compound; symmetry; case; method; E_f(q = +2, E_F = E_VBM) [eV]; E_f(q = 0, E_F = E_VBM) [eV]
Cd₂ZnS₃; Imm2; Cd on the Zn site (CdZn), in the growth limit that most favours this defect; r²SCAN with HSE06 band edges; 0.82; 0.04